First-principles data

r2SCAN run on Yb2Te4SO14 (space group P-1) finished: magnetization M = 0.0 μB/atom
r²SCAN+rVV10 run on Np2ZrS6 (space group C2/m) finished: magnetization M = 0.0 μB/atom
r²SCAN+U run on monoclinic Sr2Cu(OH)6 (space group P21/c) finished: magnetization M = 0.0 μB/atom
r2SCAN run on YMn2AsN (space group Cmcm) finished: magnetization M = 0.0 μB/atom
r2SCAN run on Mn5GeSi2 (space group Amm2) finished: magnetization M = 1.8 μB/atom
r²SCAN+U run on orthorhombic LuVO3 (space group Pnma) finished: magnetization M = 0.4 μB/atom
LDA run on Ni3Au (space group P63/mmc), on the lattice of Ni3In finished: magnetization M = 0.4 μB/atom [lab value: unstrained Ni0.75Au0.25 (alloy, Fm-3m): saturation moment per atom 0.32 μB (quenched solid solution, from saturation magnetisation extrapolated to 0 K)]
r²SCAN+rVV10 run on cubic ordered ScMg0.5Hg0.5 (space group Fm-3m) (remark: the magnetic order is undecided) finished: magnetization M = 0.0 μB/atom
HSE06+D3 run on tetragonal Cu2BeGeSe4 (space group I-4) finished: magnetization M = 0.0 μB/atom
r2SCAN run on tetragonal UCuPO (space group P4/nmm) finished: magnetization M = 0.0 μB/atom
r2SCAN run on GdRhPt (space group Imma) finished: magnetization M = 2.4 μB/atom
r2SCAN run on rhombohedral Yb2MgRuO6 (space group R-3) finished: magnetization M = 0.0 μB/atom